First-principles data

DD-r²SCANH gives RuO₄ in C2/c (+2% isotropic strain within the (001) plane) a calculated lowest direct bandgap of 4.861 eV.
r²SCANh gives ZrPt3S3Se5 in Pm a calculated lowest direct bandgap of 1.120 eV.